C3 Ga3 Ti4 W2 (C2/c) | r²SCAN | theoretical energy gap including spin-orbit interaction 0.00 eV
As1 In2 (P-3m1) | r2SCAN+rVV10 | EF-referenced center of mass of the occupied As 4p partial DOS -2.99 eV
Ba1 O8 Si1 V2 (C2/m) | r²SCAN | hydrostatic pressure coefficient of the energy gap 37.3 meV/GPa | theoretical derivative of the band gap with respect to ln V -2.10 eV | theoretical rate of change of the minimum vertical gap with the natural logarithm of volume -2.17 eV | incompressibility K 56.4 GPa
Ge3 Pt5 Sr2 (Ibam) | r²SCAN | electron occupation of the 5d subshell per platinum atom 9.1 | EF-referenced center of mass of the occupied Pt 5d partial DOS -3.47 eV | electron occupation of the 4s subshell per germanium atom 1.5 | EF-referenced center of mass of the occupied Ge 4s partial DOS -9.21 eV | electron occupation of the 4p subshell per germanium atom 2.9 | EF-referenced center of mass of the occupied Ge 4p partial DOS -3.98 eV